RhPSe (space group #198)
functional: AM05
theoretical band gap: 1.17 eV

Ba4Cu4TeSSe4 (space group P-1)
functional: LAK
theoretical band gap: 1.36 eV

Sc$_3$Zr$_3$NiTe$_2$ (scandium zirconium nickel telluride) (space group #189)
functional: r2SCAN
theoretical band gap: 0.00 eV

KRbCu$_2$ZrTe$_4$ (space group #3)
functional: HSE06
theoretical band gap: 1.94 eV

InAlPAs (space group #25)
functional: GW (G0W0@HSE06)
theoretical band gap: 2.13 eV

HgSnF$_6$ (mercury tin fluoride) (space group #148), at the lattice parameters of HgPbF$_6$
functional: r2SCAN
theoretical band gap: 3.12 eV

YTiPd$_6$ intermetallic (space group #123)
functional: r2SCAN
theoretical band gap: 0.00 eV

Cs2ReBr6 (space group Fm-3m)
functional: HSE06
theoretical band gap: 2.71 eV